Ba$_{2}$Zn$_{4}$SnSi$_{3}$ [P4mm, no. 99] by r²SCAN -> unit cell volume 217.5 Å³, number of formula units Z 1, volume per atom 21.75 Å³
Sn$_{2}$AsP [Amm2, no. 38] by r²SCAN -> cell volume 571.6 Å³, number of formula units Z 6
Pt2Mo-type VNi$_{2}$ by HSE12 -> unit-cell volume 65.52 Å³, number of atoms in the cell 6
Na$_{2}$ZnSb$_{4}$ [I-42d, no. 122] by PBE -> volume of the conventional unit cell (Z = 4) 880.0 Å³